Computed values

PbMgSeTe in R3m, rhombohedral was studied in vdW-DF, where its volume of the conventional unit cell (hexagonal axes, 12 atoms) equals 362.8 Å³.

LaPdAs2 in Cmcm was studied in r2SCAN, where its volume of the conventional unit cell equals 347.4 Å³, its number of atoms in the cell equals 16 and its volume per atom equals 21.71 Å³.

Within r2SCAN, titania in P42/nmc, tetragonal is found to have a volume of the conventional unit cell of 454.5 Å³ and a number of atoms in the cell of 30.

Within AM05, Sr4SnSiO8 in F222, orthorhombic is found to have a volume of the conventional unit cell of 926.3 Å³ and a number of formula units Z of 4.

La4N3H2F in P2/m, monoclinic was studied in PBEsol, where its volume of the conventional unit cell (Z = 1) equals 167.3 Å³.

LiEuAsS3 in P21/c, monoclinic was studied in r2SCAN, where its volume of the conventional unit cell (Z = 4) equals 519.4 Å³ and its volume per atom equals 21.64 Å³.

Sc3URe8 in P3m1 was studied in MACE-MPA-0 (machine-learned potential), where its volume of the conventional unit cell (12 atoms) equals 212.0 Å³ and its volume per atom equals 17.67 Å³.

Within r2SCAN+SOC, Zr2Nb4C3 (zirconium niobium carbide) in P-3m1, trigonal is found to have a volume of the conventional unit cell (9 atoms) of 135.0 Å³.

Sc2BiTe (scandium bismuth telluride) in C2/m, monoclinic was studied in optPBE-vdW, where its volume of the conventional unit cell equals 214.2 Å³ and its number of formula units Z equals 2.

NiCoMoS4 (nickel cobalt molybdenum sulfide) in C2, monoclinic was studied in r2SCAN+rVV10, where its volume of the conventional unit cell (112 atoms) equals 1745 Å³.

Within PET-OMAD-S (machine-learned potential), MgHgTe2 in P-4m2 is found to have a volume of the conventional unit cell of 135.8 Å³, a number of atoms in the cell of 4 and a volume per atom of 33.95 Å³.

Within HSEsol, PtTe5 in P2/m is found to have a volume of the conventional unit cell (Z = 1) of 170.6 Å³.

La4InGa2 in R-3m was studied in r2SCAN+SOC, where its volume of the conventional unit cell (hexagonal axes, Z = 3) equals 640.6 Å³ and its volume per atom equals 30.50 Å³.

Within r2SCAN+rVV10, ZrRhCu2 in I4/mmm is found to have a volume of the conventional unit cell (8 atoms) of 114.4 Å³.

cobalt thiophosphate in C2/m, monoclinic was studied in AM05 (remark: it relaxed far from the starting structure), where its volume of the conventional unit cell equals 538.4 Å³ and its number of formula units Z equals 4.

Within PBE, Ba2TiNbO6 (barium titanium niobium oxide) in P4/mmm, tetragonal is found to have a volume of the conventional unit cell (10 atoms) of 136.3 Å³.

Within PBE, SrFe2As2 in I4/mmm is found to have a volume of the conventional unit cell (Z = 2) of 189.5 Å³.

the Cu-In compound Cu3In in I4/mmm, tetragonal was studied in MACE-MPA-0 (machine-learned potential), where its volume of the conventional unit cell equals 114.9 Å³, its number of atoms in the cell equals 8 and its volume per atom equals 14.37 Å³.

Within HSE06, KTlInF7 (potassium thallium indium fluoride) in Amm2, orthorhombic is found to have a volume of the conventional unit cell of 319.2 Å³ and a number of atoms in the cell of 20.

Within SevenNet-0 (machine-learned potential), NaBaCdSb (sodium barium cadmium antimonide) in P42/mmc, tetragonal is found to have a volume of the conventional unit cell of 264.8 Å³ and a number of formula units Z of 2.

Within PBE0, B2O3 in P32 is found to have a volume of the conventional unit cell of 439.2 Å³ and a number of formula units Z of 12.

Mg2Co3Ni3C2 (magnesium cobalt nickel carbide) in P4mm, tetragonal was studied in PBEsol, where its volume of the conventional unit cell equals 105.2 Å³ and its number of atoms in the cell equals 10.

the Ta-Pt compound Ta5Pt in Cmmm, orthorhombic was studied in HSE12s, where its volume of the conventional unit cell equals 208.4 Å³ and its number of atoms in the cell equals 12.

TlAuCl2 (thallium gold chloride) in Cmme, orthorhombic was studied in r2SCAN, where its volume of the conventional unit cell (Z = 4) equals 473.3 Å³.